{"formula": "TlBiF4", "sg": "P4/mmm", "xc": "DFT (PBEsol)", "lowest zone-center optical phonon frequency (negative if imaginary) [cm^-1]": 46.11}
{"formula": "WInO4", "sg": "Cmmm", "case": "+3% equibiaxial strain in (001), other strain components zero", "xc": "DFT (PBEsol)", "lowest zone-center optical phonon frequency (negative if imaginary) [cm^-1]": 98.51}
{"formula": "Ga6AlN7", "sg": "I-4m2", "xc": "PET-OMat-S (machine-learned potential)", "lowest zone-center optical phonon frequency (negative if imaginary) [cm^-1]": 97.30, "isotropic average of the lattice thermal conductivity tensor at 300 K [W/mK]": 104.5, "phonon thermal conductivity perpendicular to the c-axis at 300 K [W/mK]": 123.0, "isotopically pure lattice thermal conductivity κ_pure at 300 K, averaged over x, y and z [W/mK]": 118.9}
{"formula": "AgAlS2", "sg": "Pna2_1", "case": "at a pressure of 6 GPa", "experiment": "AgAlS2 (chalcopyrite, I-42d) at ambient pressure: refractive index 2.3", "xc": "DFT (PBEsol)", "lowest zone-center optical phonon frequency (negative if imaginary) [cm^-1]": 20.51, "mean clamped-ion dielectric constant": 6.269, "static refractive index n(0) averaged over directions": 2.504}